First-principles data

formula  symmetry  functional  result
La8AgAuAl2  I4/mmm  GGA-PBEsol  cell volume 673.1 Å³; number of formula units Z 2; volume per atom 28.05 Å³
RbCrH3  P63/mmc  r²SCAN+rVV10  cell volume 159.1 Å³; number of formula units Z 2; volume per atom 15.91 Å³
InCdPS  #160  r²SCAN+rVV10  unit cell volume (hexagonal axes) 303.5 Å³; number of formula units Z 3
AuIn2Ag2Sb  R-3m  GGA-PBEsol  unit cell volume (hexagonal axes, Z = 3) 414.5 Å³; volume per atom 23.03 Å³
Hf4GaS8  #166  r²SCAN  cell volume V (hexagonal axes) 952.4 Å³; number of atoms in the cell 39
NbZr3O8  #215  MACE-MPA-0 (machine-learned potential)  unit cell volume 138.7 Å³; number of atoms in the cell 12
Nb2InScS8  #3  DFT-LDA  unit cell volume (Z = 1) 240.6 Å³
La2SrP  #166  r²SCAN+rVV10  cell volume (hexagonal axes) 474.1 Å³; number of atoms in the cell 12
beta-brass (ZnCu)  #221  MACE-MPA-0 (machine-learned potential)  cell volume (Z = 1) 26.03 Å³; volume per atom 13.01 Å³
Au4Cs6BrCl  #139  GGA-PBEsol  cell volume 868.6 Å³; number of formula units Z 2
In3Ru  #136  r²SCAN  cell volume V (Z = 4) 360.0 Å³
La3NaGeS3  #214  r²SCAN+rVV10  conventional cell volume 1722 Å³; number of atoms in the cell 64
CrPbS2  #129  GGA-PBEsol  conventional cell volume 169.7 Å³; number of formula units Z 2
Rh6YbP4  #174  r²SCAN  unit cell volume 156.1 Å³; number of atoms in the cell 11
IrGe  #62  r²SCAN  unit-cell volume (8 atoms) 125.4 Å³; volume per atom 15.67 Å³
HfRu3B  Pm-3m  GGA-PBE  unit cell volume (5 atoms) 69.65 Å³; volume per atom 13.93 Å³
InNi2Ag  #194  OFR2  volume of the unit cell 118.9 Å³; number of atoms in the cell 8
Fe5K3F15  #55  r²SCAN+U  unit cell volume 1291 Å³; number of atoms in the cell 92
3R-copper indium oxide  -  HISS  unit cell volume (hexagonal axes, 12 atoms) 161.7 Å³
Pd2Ni2TiZrHfAs4  #6  r²SCAN  unit cell volume 182.4 Å³; number of formula units Z 1
Ba2GeSe3  #144  r²SCAN  cell volume V (Z = 3) 614.9 Å³
AlMoN2  #141  HSE  unit cell volume (16 atoms) 146.3 Å³; volume per atom 9.143 Å³
MnV15Si8O56  R3  r²SCAN  volume of the conventional unit cell (hexagonal axes, Z = 3) 3226 Å³; volume per atom 13.44 Å³
Fe3Zn2Ag5O10  #12  r²SCAN  unit cell volume (Z = 2) 488.8 Å³
InAlGa2PAs3  Pm  PET-OMAD-S (machine-learned potential)  unit cell volume 186.8 Å³; number of formula units Z 1; volume per atom 23.35 Å³
Ga4In2PSb5  #156  GGA-PBEsol  unit cell volume 347.6 Å³; number of formula units Z 1
SnSc2Te4  R-3m  rVV10  volume of the conventional unit cell (hexagonal axes, Z = 3) 665.8 Å³
IrBa3C3N3  #176  PET-MAD-S 1.6 (machine-learned potential)  volume of the unit cell 430.5 Å³; number of formula units Z 2
PuSrK2O4  #10  r²SCAN  unit cell volume (8 atoms) 139.2 Å³
Hf2S3  C2/m  r²SCAN  volume of the conventional unit cell 395.5 Å³; number of formula units Z 4; volume per atom 19.78 Å³
tetragonal magnesium fluoride  -  GGA-PBE  conventional cell volume 68.09 Å³; number of atoms in the cell 6
NaTl  Fd-3m  GGA-PBE  conventional cell volume (Z = 8) 453.3 Å³